At the r²SCAN+rVV10 level, Cs5InCl6 in C2/m shows an E_above_hull of 73 meV/atom, a cohesive energy per atom of 3.26 eV/atom and a ρ<sub>calc</sub> of 3.46 g/cm3.
At the BLYP level, VZn<sub>2</sub>Ga in P4/mmm, No. 123 (remark: without LO-TO splitting) shows a top zone-centre optical mode of 248 cm-1.